r²SCAN predicts that SrAgZn2Al (Imm2) has a width of the hyperbolic frequency range of 0.00 eV and an interband ε2 averaged over 800–2500 nm of 31.
r2SCAN+SOC gives Hf2PdPt3Au2 (C222) (remark: doubtful: it includes the strain energy of another functional's geometry) a formation energy from the elements of -0.89 eV atom⁻¹.
r2SCAN with HSE06 band edges predicts that Si on P's site in MgP2 (P43212) (site 8b at 0.2 0.72 0.44, in the growth that favours it most) has a formation energy for EF in the middle of the band gap of 1.90 eV.
r2SCAN+U gives KFeCl3 (Pnma) an average on-site force constant of K of 29 N/m, an average on-site force constant of Fe of 94 N/m and an average on-site force constant of Cl of 62 N/m.